Computed values

HfZrSe4 (I-4m2, #119) | LAK | conventional cell volume 339.9 Å³ | number of atoms in the cell 12 | volume per atom 28.32 Å³
RaCl2 (radium dichloride) (Pnma, #62) | r²SCAN+rVV10 | cell volume V (Z = 4) 373.0 Å³ | volume per atom 31.08 Å³
HfZr3O8 (C2/m, #12) | PBE | volume of the unit cell (24 atoms) 311.6 Å³ | volume per atom 12.98 Å³
InGa6P7 (I-4m2, #119) | BEEF-vdW | unit cell volume 609.3 Å³ | number of formula units Z 2 | volume per atom 21.76 Å³
In4BiSb3 (I4mm) | r²SCAN-L | unit cell volume 484.7 Å³ | number of formula units Z 2 | volume per atom 30.29 Å³
Mg2Rh4AlSi (P4/mmm, #123) | PBEsol | unit-cell volume (Z = 1) 106.8 Å³
Ti2PoO6 (P-31m, #162) | r²SCAN+rVV10 | unit-cell volume (Z = 1) 106.2 Å³
AgInAl4Se8 (C2, #5) | HSEsol | volume of the conventional unit cell 697.5 Å³ | number of formula units Z 2
Pb5SnS6 (P-3m1, #164) | HSE06 | unit cell volume (Z = 1) 314.9 Å³
Zn6Ag2B (Fm-3m, #225) | PET-MAD-S 1.6 (machine-learned potential) | cell volume V (36 atoms) 520.8 Å³
La5Co19 (R-3m, #166) | r²SCAN | unit cell volume (hexagonal axes) 1097 Å³ | number of formula units Z 3 | volume per atom 15.23 Å³
LaInSe2 (P21/m, #11) | PET-OMAD-S (machine-learned potential) | unit cell volume 207.7 Å³ | number of formula units Z 2
Mg4NiGa (I422, #97) | PBEsol | unit cell volume (Z = 2) 216.4 Å³
Cu2CdGeS4 (copper cadmium germanium sulfide) (I-42m, #121) | MACE-MPA-0 (machine-learned potential) | unit cell volume 325.4 Å³ | number of formula units Z 2
Pt4Pd6LiAg (I4/mmm, #139) | BEEF-vdW | volume of the unit cell (24 atoms) 379.5 Å³ | volume per atom 15.81 Å³
TlAgHgTe2 (C2/m, #12) | r²SCAN+rVV10 | volume of the conventional unit cell 614.2 Å³ | number of atoms in the cell 20